Computed values

r2SCAN+rVV10 run on AlFe2GaRh2Ti2 (space group P-4m2, tetragonal) finished: unit cell volume = 103.2 Å³, number of formula units Z = 1
r²SCAN run on magnesium cadmium oxide Mg5CdO6 (space group C2/m, monoclinic) finished: unit cell volume = 240.0 Å³, number of formula units Z = 2, volume per atom = 10.00 Å³
r²SCAN run on yttrium iridium copper silicide Y2Ir3CuSi4 (space group P-4m2, tetragonal) finished: unit cell volume (Z = 1) = 165.1 Å³, volume per atom = 16.51 Å³
r²SCAN run on intermetallic Fe5GaAl2 (space group I4/mmm, tetragonal) finished: cell volume (Z = 2) = 200.6 Å³